First-principles data

Compound & Symmetry & System & Functional & Result \\
\hline
Na3MoO3F3 & R3, No. 146 & - & DFT (r2SCAN) & electron Frohlich coupling 7.32; hole Frohlich coupling 15.4; mean longitudinal polar phonon 52 meV \\
SrAuSi & I-4m2, No. 119 & - & r2SCAN+D3(BJ) & density of states within about 0.2 eV of the Fermi level 0.527 states/eV per atom \\
Pb5Zr3Ti2O15 & Cmm2, No. 35 & conduction-band electrons & r2SCAN+SOC & highest power factor over relaxation time (300 K) 8.4 ×10¹⁰ W/(m K² s); highest power factor over relaxation time (600 K) 18 ×10¹⁰ W/(m K² s); highest power factor over relaxation time (900 K) 25 ×10¹⁰ W/(m K² s) \\
In2Te2Se & Cc, No. 9 & substitutional Co impurity at the In site (Co(In)), site 4a: 0.05 0.26 0.51 & r2SCAN+rVV10 with HSE06 band edges & zero phonon line (electron capture at charge 0) 1.33 eV; relaxation energy (electron capture at charge 0) 0.17 eV; mean phonon energy (electron capture at charge 0) 19 meV; lower bound on the Huang Rhys factor (electron capture at charge 0) 9.0; classical barrier to nonradiative capture (electron capture at charge 0) 1.97 eV; emission peak if radiative (electron capture at charge 0) 1.16 eV \\
monoclinic ZrO2 & - & Ge–C defect pair (Ge(Zr)–C(O)) & DFT (r2SCAN) & lowest energy found relative to the nearest pair (charge -2, 4.63 Å apart) 1.19 eV; lowest energy found relative to the nearest pair (charge -2, 4.94 Å apart) 1.32 eV \\
Zn2Al & P-3m1, No. 164 & - & r2SCAN-L & formation energy 0.02 eV/atom \\
TaCoP & P21/m, No. 11 & - & DFT (r2SCAN) & plasma frequency 1.93 eV; rms Fermi velocity 1.72 ×10⁵ m/s; resistivity times mean free path 24.8 ×10⁻¹⁶ Ω m²; lowest plasma frequency 1.79 eV; highest plasma frequency 1.99 eV; resistivity times mean free path along best axis 23.2 ×10⁻¹⁶ Ω m² \\
Ti2Pt9Al & P4/mmm, No. 123 & - & DFT (r2SCAN) & quadrupole coupling size (Al) 0.309 MHz; highest NQR line (Al) 0.093 MHz \\